C10H10I2CdN6O2 (#2) | HSE06+D3(BJ) | theoretical smallest valence-to-conduction band gap at the same k-point 2.778 eV | directionally averaged hole effective mass (harmonic mean) 0.814 m_0
Hg2SiS4 (I-42m) | DD-RSH-CAM | theoretical smallest valence-to-conduction band gap at the same k-point 2.658 eV